{"formula": "In₃Zr₅", "sg": "#69", "xc": "PBEsol", "cell volume (Z = 4) [Å³]": 689.5}
{"formula": "Fe13Si2", "sg": "C2/m", "xc": "SevenNet-l3i5 (machine-learned potential)", "cell volume [Å³]": 338.0, "number of atoms in the cell": 30}
{"formula": "In₂Sc₂YN₅", "sg": "#166", "xc": "PBE", "cell volume V (hexagonal axes) [Å³]": 382.7, "number of formula units Z": 3}
{"formula": "ramsdellite titania", "sg": "#62", "xc": "r2SCAN+D3(BJ)", "unit cell volume (Z = 4) [Å³]": 133.3}